{"compound": "monoclinic MgV2Se4", "space_group": "No. 12", "method": "r²SCAN", "electron density-of-states effective mass [m_0]": 6.4, "conduction-band effective DOS at 300 K [per cm³]": 4.1e+20, "splitting between the lowest CB and the next like-spin CB [eV]": 0.06, "energy of the opposite-spin conduction band minimum above the CBM [eV]": 0.62, "effective mass of a hole (m*h) [m_0]": 1.9, "density-of-states mass md* for holes [m_0]": 2.0}
{"compound": "Sc2O3(110)/Rh(001) interface", "method": "r²SCAN+rVV10", "remark": "this method failed a lab check: a work of adhesion's change between two substrates", "separation work [J/m²]": 1.57, "min(W_sep, 2γ_metal) [J/m²]": 1.57, "contact angle θ [deg]": 119}
{"compound": "monoclinic Ba3AlN3", "space_group": "No. 12", "method": "HSE", "magnetic moment [μB per atom]": 0.00}
{"compound": "trigonal CaFeTeO6", "space_group": "No. 163", "method": "r²SCAN+U", "opposite-spin valence band edge below the VBM [eV]": 0.77, "width of the fully spin-polarized energy window above the CBM [eV]": 1.26}